Ba2PdZn6Ga (R-3m) by DFT (r2SCAN) => plasma frequency 2.90 eV, rms Fermi velocity 4.05 ×10⁵ m/s, resistivity times mean free path 24.9 ×10⁻¹⁶ Ω m²
Ba2AlBi2 (Ibam) by r²SCAN+rVV10 => plasma frequency 2.10 eV, rms Fermi velocity 3.57 ×10⁵ m/s, resistivity times mean free path 42.4 ×10⁻¹⁶ Ω m², lowest plasma frequency 1.82 eV, highest plasma frequency 2.43 eV, resistivity times mean free path along best axis 37.5 ×10⁻¹⁶ Ω m²
Sc4NS (C2/m) by DFT (r2SCAN) => plasma frequency 1.64 eV, rms Fermi velocity 2.38 ×10⁵ m/s, resistivity times mean free path 48.5 ×10⁻¹⁶ Ω m², lowest plasma frequency 0.66 eV, highest plasma frequency 2.53 eV, resistivity times mean free path along best axis 22.5 ×10⁻¹⁶ Ω m²
La6Pd2Ga (Immm) by DFT (r2SCAN) => plasma frequency 2.05 eV, rms Fermi velocity 2.29 ×10⁵ m/s, resistivity times mean free path 28.8 ×10⁻¹⁶ Ω m², lowest plasma frequency 1.98 eV, highest plasma frequency 2.10 eV, resistivity times mean free path along best axis 27.6 ×10⁻¹⁶ Ω m²
CaRh4As12 (Im-3) by DFT (r2SCAN) => plasma frequency 2.00 eV, rms Fermi velocity 2.58 ×10⁵ m/s, resistivity times mean free path 34.2 ×10⁻¹⁶ Ω m²
La2SnBi6 (C2/m) by r²SCAN+rVV10 => plasma frequency 3.13 eV, rms Fermi velocity 5.03 ×10⁵ m/s, resistivity times mean free path 27.3 ×10⁻¹⁶ Ω m², lowest plasma frequency 2.88 eV, highest plasma frequency 3.29 eV, resistivity times mean free path along best axis 24.9 ×10⁻¹⁶ Ω m²
Ti4NiZn (P4/mmm) by DFT (r2SCAN) => plasma frequency 3.32 eV, rms Fermi velocity 3.06 ×10⁵ m/s, resistivity times mean free path 14.4 ×10⁻¹⁶ Ω m², lowest plasma frequency 2.52 eV, highest plasma frequency 3.65 eV, resistivity times mean free path along best axis 11.9 ×10⁻¹⁶ Ω m²
Ca2CuAl4Ge2 (I4/mmm) by DFT (r2SCAN) => plasma frequency 3.85 eV, rms Fermi velocity 6.03 ×10⁵ m/s, resistivity times mean free path 21.7 ×10⁻¹⁶ Ω m², lowest plasma frequency 2.65 eV, highest plasma frequency 4.33 eV, resistivity times mean free path along best axis 18.2 ×10⁻¹⁶ Ω m²
Ta6RuGa (Pm-3) by DFT (r2SCAN) => plasma frequency 4.03 eV, rms Fermi velocity 4.32 ×10⁵ m/s, resistivity times mean free path 13.5 ×10⁻¹⁶ Ω m²
ScAuGe (P63mc) by DFT (r2SCAN) => plasma frequency 1.20 eV, rms Fermi velocity 2.57 ×10⁵ m/s, resistivity times mean free path 151 ×10⁻¹⁶ Ω m², lowest plasma frequency 0.84 eV, highest plasma frequency 1.34 eV, resistivity times mean free path along best axis 146 ×10⁻¹⁶ Ω m²
Ag6InO8(NO3) (Fmm2) by DFT (r2SCAN) => plasma frequency 1.50 eV, rms Fermi velocity 1.81 ×10⁵ m/s, resistivity times mean free path 43.0 ×10⁻¹⁶ Ω m², lowest plasma frequency 1.35 eV, highest plasma frequency 1.68 eV, resistivity times mean free path along best axis 37.1 ×10⁻¹⁶ Ω m²
RhPd3Si2 (Pmc21) by DFT (r2SCAN) => plasma frequency 3.22 eV, rms Fermi velocity 4.89 ×10⁵ m/s, resistivity times mean free path 25.1 ×10⁻¹⁶ Ω m², lowest plasma frequency 2.19 eV, highest plasma frequency 3.96 eV, resistivity times mean free path along best axis 17.8 ×10⁻¹⁶ Ω m²
LaAg4Zn (F-43m) by DFT (r2SCAN) => plasma frequency 4.22 eV, rms Fermi velocity 5.40 ×10⁵ m/s, resistivity times mean free path 15.3 ×10⁻¹⁶ Ω m²
Y3AuIn3 (C2/m) by DFT (r2SCAN) => plasma frequency 2.36 eV, rms Fermi velocity 3.54 ×10⁵ m/s, resistivity times mean free path 34.3 ×10⁻¹⁶ Ω m², lowest plasma frequency 1.79 eV, highest plasma frequency 3.11 eV, resistivity times mean free path along best axis 21.9 ×10⁻¹⁶ Ω m²
La3Ni2Cu9 (Immm) by DFT (r2SCAN) => plasma frequency 3.38 eV, rms Fermi velocity 4.20 ×10⁵ m/s, resistivity times mean free path 19.6 ×10⁻¹⁶ Ω m², lowest plasma frequency 2.51 eV, highest plasma frequency 4.38 eV, resistivity times mean free path along best axis 12.7 ×10⁻¹⁶ Ω m²
MgNiRuSn (F-43m) by DFT (r2SCAN) => plasma frequency 4.55 eV, rms Fermi velocity 5.07 ×10⁵ m/s, resistivity times mean free path 14.1 ×10⁻¹⁶ Ω m²
ScMg5 (Cmmm) by DFT (r2SCAN) => plasma frequency 4.73 eV, rms Fermi velocity 6.09 ×10⁵ m/s, resistivity times mean free path 14.7 ×10⁻¹⁶ Ω m², lowest plasma frequency 4.11 eV, highest plasma frequency 5.46 eV, resistivity times mean free path along best axis 12.2 ×10⁻¹⁶ Ω m²
Ba4PdAu3 (Pmm2) by DFT (r2SCAN) => plasma frequency 3.47 eV, rms Fermi velocity 4.59 ×10⁵ m/s, resistivity times mean free path 20.3 ×10⁻¹⁶ Ω m², lowest plasma frequency 2.52 eV, highest plasma frequency 4.04 eV, resistivity times mean free path along best axis 15.5 ×10⁻¹⁶ Ω m²
VCrInC (P-3m1) by DFT (r2SCAN) => plasma frequency 2.06 eV, rms Fermi velocity 2.78 ×10⁵ m/s, resistivity times mean free path 36.9 ×10⁻¹⁶ Ω m², lowest plasma frequency 0.80 eV, highest plasma frequency 2.46 eV, resistivity times mean free path along best axis 26.0 ×10⁻¹⁶ Ω m²
Sc4GeAs2S (P2/m) by DFT (r2SCAN) => plasma frequency 2.33 eV, rms Fermi velocity 5.33 ×10⁵ m/s, resistivity times mean free path 52.2 ×10⁻¹⁶ Ω m², lowest plasma frequency 2.05 eV, highest plasma frequency 2.64 eV, resistivity times mean free path along best axis 46.0 ×10⁻¹⁶ Ω m²
Ti2Pd3 (C2/m) by DFT (r2SCAN) => plasma frequency 3.53 eV, rms Fermi velocity 3.14 ×10⁵ m/s, resistivity times mean free path 14.1 ×10⁻¹⁶ Ω m², lowest plasma frequency 3.05 eV, highest plasma frequency 4.06 eV, resistivity times mean free path along best axis 10.8 ×10⁻¹⁶ Ω m²
Sr2Pd21As6 (Fm-3m) by DFT (r2SCAN) => plasma frequency 2.66 eV, rms Fermi velocity 4.21 ×10⁵ m/s, resistivity times mean free path 32.8 ×10⁻¹⁶ Ω m²
V6PdPt (Pm-3) by DFT (r2SCAN) => plasma frequency 2.51 eV, rms Fermi velocity 1.84 ×10⁵ m/s, resistivity times mean free path 15.8 ×10⁻¹⁶ Ω m²
Ba3Au8Sn3 (C2/m) by DFT (r2SCAN) => plasma frequency 3.67 eV, rms Fermi velocity 5.66 ×10⁵ m/s, resistivity times mean free path 21.8 ×10⁻¹⁶ Ω m², lowest plasma frequency 3.08 eV, highest plasma frequency 4.38 eV, resistivity times mean free path along best axis 15.3 ×10⁻¹⁶ Ω m²
YAl11 (I41/amd) by DFT (r2SCAN) => plasma frequency 5.56 eV, rms Fermi velocity 7.25 ×10⁵ m/s, resistivity times mean free path 12.5 ×10⁻¹⁶ Ω m², lowest plasma frequency 5.05 eV, highest plasma frequency 6.46 eV, resistivity times mean free path along best axis 9.82 ×10⁻¹⁶ Ω m²
Cu2PdGeSe4 (I-42m) by DFT (r2SCAN) => plasma frequency 2.63 eV, rms Fermi velocity 3.12 ×10⁵ m/s, resistivity times mean free path 24.7 ×10⁻¹⁶ Ω m², lowest plasma frequency 2.41 eV, highest plasma frequency 2.73 eV, resistivity times mean free path along best axis 23.7 ×10⁻¹⁶ Ω m²
Ti4GeSiC2 (P-6m2) by DFT (r2SCAN) => plasma frequency 4.39 eV, rms Fermi velocity 4.96 ×10⁵ m/s, resistivity times mean free path 14.1 ×10⁻¹⁶ Ω m², lowest plasma frequency 3.32 eV, highest plasma frequency 4.84 eV, resistivity times mean free path along best axis 12.1 ×10⁻¹⁶ Ω m²
Ni2Cu3Zn4 (C2/m) by DFT (r2SCAN) => plasma frequency 6.63 eV, rms Fermi velocity 8.31 ×10⁵ m/s, resistivity times mean free path 9.76 ×10⁻¹⁶ Ω m², lowest plasma frequency 5.60 eV, highest plasma frequency 7.53 eV, resistivity times mean free path along best axis 7.89 ×10⁻¹⁶ Ω m²
Ca2Cu3In5 (Cmc21) by DFT (r2SCAN) => plasma frequency 3.92 eV, rms Fermi velocity 5.76 ×10⁵ m/s, resistivity times mean free path 19.9 ×10⁻¹⁶ Ω m², lowest plasma frequency 2.58 eV, highest plasma frequency 4.88 eV, resistivity times mean free path along best axis 13.8 ×10⁻¹⁶ Ω m²
La2RhCu4Ga3 (P-4m2) by DFT (r2SCAN) => plasma frequency 4.47 eV, rms Fermi velocity 4.88 ×10⁵ m/s, resistivity times mean free path 12.8 ×10⁻¹⁶ Ω m², lowest plasma frequency 3.09 eV, highest plasma frequency 5.03 eV, resistivity times mean free path along best axis 10.3 ×10⁻¹⁶ Ω m²
Cu3Sn4 (C2/m) by DFT (r2SCAN) => plasma frequency 6.82 eV, rms Fermi velocity 10.3 ×10⁵ m/s, resistivity times mean free path 11.5 ×10⁻¹⁶ Ω m², lowest plasma frequency 6.43 eV, highest plasma frequency 7.36 eV, resistivity times mean free path along best axis 9.92 ×10⁻¹⁶ Ω m²
YHfRh (C2/m) by DFT (r2SCAN) => plasma frequency 2.60 eV, rms Fermi velocity 3.11 ×10⁵ m/s, resistivity times mean free path 24.3 ×10⁻¹⁶ Ω m², lowest plasma frequency 2.03 eV, highest plasma frequency 3.34 eV, resistivity times mean free path along best axis 15.8 ×10⁻¹⁶ Ω m²